Calculated properties

Calculations on half-Heusler ZrNiGe (F-43m) with PBE (remark: without LO-TO splitting) yield a highest Γ-point phonon frequency of 243 1/cm.
Calculations on hexagonal K3Sb with PET-OMAD-S (machine-learned potential) (remark: without LO-TO splitting) yield a highest Γ-point phonon frequency of 130 1/cm.